GeSi₃ (I4̄2d), uniaxial strain ∥ [100]: +3%
functional: HSE06
calculated band gap: 0.91 eV

Ta₂NiS₄ (P3̄m1)
functional: r²SCAN+rVV10
modulus of rigidity (G): 45.0 GPa
E-modulus: 113 GPa
Poisson's coefficient ν: 0.25
density: 7.88 g/cm3
bulk modulus (K): 62.4 GPa
AU: 2.9

Rh₃AuB (R3̄m)
functional: r2SCAN
interband contribution to ε2 at 3 eV: 10
interband contribution to ε2 at 5 eV: 7.7

Ba₃SeS₂ (Immm), temp. 300 K
functional: r²SCAN+rVV10
median heat-carrier MFP: 53 nm
median phonon group velocity (heat-carrying modes): 1.9 km/s
median phonon scattering time for heat-carrying modes: 25 ps

Rb₃Zn₂MnF₉ (P3̄m1)
functional: HSE06
calculated band gap: 4.80 eV

La₂Co₄GaAl (P3̄m1)
functional: r2SCAN
unsigned quadrupole coupling constant (QCC) of Ga: 50.7 MHz
highest nuclear quadrupole resonance frequency of gallium: 25.3 MHz
Vzz at the Al nucleus: 4.48 ×10²¹ V/m²
asymmetry parameter of the electric field gradient at Al: 0.00
unsigned quadrupole coupling constant (QCC) of Al: 15.9 MHz
highest nuclear quadrupole resonance frequency of aluminum: 4.76 MHz

ScTi₃As₂ (I4mm)
functional: r2SCAN
modulus of rigidity (G): 74.8 GPa
E-modulus: 187 GPa
Poisson's coefficient ν: 0.25
density: 5.55 g/cm3
bulk modulus (K): 124 GPa
AU: 0.49

Co₆Al₅Si (Cmmm)
functional: r2SCAN
mean phonon frequency ⟨ω⟩ for Co atoms: 227 cm⁻¹
mean phonon frequency ⟨ω⟩ for Al atoms: 337 cm⁻¹
mean phonon frequency ⟨ω⟩ for Si atoms: 310 cm⁻¹

Na₃Mn₄Te₆ (C2/m)
functional: r²SCAN+rVV10
C11: 34.2 GPa
C12: 12.1 GPa
C13: 16.6 GPa
C22: 33.1 GPa
C23: 16.9 GPa
C33: 39.6 GPa

NbPt₉In₂ (P4/mmm)
functional: r2SCAN
C11: 314 GPa
C12: 192 GPa
C13: 191 GPa
C33: 305 GPa
C44: 97.0 GPa
C66: 105 GPa

Sc₄Pt₃ (R3̄m)
functional: r2SCAN
DOS at the Fermi level: 0.48 per eV per atom

AlGaN₂(100) [wurtzite (11-20)]/Y₃TaO₇(010) interface
functional: r²SCAN+rVV10 with HSE06 band edges
VBO (AlGaN₂ − Y₃TaO₇): 0.279 eV
CBO (AlGaN₂ − Y₃TaO₇): -0.398 eV

wurtzite ZnO (P63mc)
functional: HSE06 with spin-orbit coupling where it matters, averaged at 300 K, over all directions
average hole effective mass (HSE06): 2.04 m0
lab value: hole mass = 0.59 m_e (wurtzite, single value)

CaNi4P2 (P42/mnm)
functional: r2SCAN
free-carrier plasma energy without interband screening: 3.34 eV
minimum unscreened plasma energy over polarizations: 3.07 eV
lowest plasmon energy ħω_pl: 17.57 eV
Q_LSP (−ε′/ε″) at 633 nm: 0.30
solar absorptivity of the opaque material: 41 %
luminous transmittance of a 10 nm thick film: 33 %

Mg₂GaSbN₄ (Pmn2₁), Zn substituting for Ga (ZnGa), chemical potentials set by the host's decomposition products
functional: r²SCAN with HSE06 band edges
midgap formation energy: 1.31 eV

Ti₂GaC(0001) grown on YB₆(111)
functional: r²SCAN+rVV10
work of interfacial separation: 3.28 J/m²
shortest distance across the interface: 2.21 Å
work function of Ti₂GaC minus that of YB₆: 0.270 eV

V₄Cr₃Fe (C2)
functional: PBEsol
B0: 246 GPa

anhydrite II (CaSO₄), N substituting for O (NO), Wyckoff position 8g (0.17, 0.51, 0.25), chemical potential limit giving the lowest defect formation energy
functional: r²SCAN with HSE06 band edges
remark: further charges may be stable
midgap formation energy: 2.50 eV

Cu₅Sc₅O₁₃ (P1)
functional: r2SCAN
hull distance: 59 meV per atom
atomization energy per atom: 5.70 eV/atom
density: 4.69 g/cm3

Nd₂O₂S(112̄0) slab (P3̄m1), film thickness 3.9 Å
functional: PBEsol
magnetic moment: 1.20 Bohr magnetons per atom

TaVGa₂ (Pm)
functional: HSE06
calculated band gap: 0.00 eV

Mn₂Se₃ (C2/m)
functional: r²SCAN + SOC
magnetocrystalline anisotropy coefficient: 0.18 MJ/m³
E_MAE: 0.062 meV per magnetic atom
μ₀H_a: 0.54 T
magnetic hardness parameter κ: 0.56
BH_max limit: 148 kJ/m³
spin magnetization μ₀M: 0.86 T

Ag₅Cu₃(100) slab (C2/m), film thickness 4.5 Å
functional: LDA
vacuum work function: 4.54 eV

MgLa3Ru (Pm-3m), on the lattice of MgLa3Fe
functional: HSE06
calculated band gap: 0.00 eV